Calculated properties

PBE predicts that gamma-AlLiO<sub>2</sub> has a volume of the unit cell (Z = 4) of 171.6 Å³.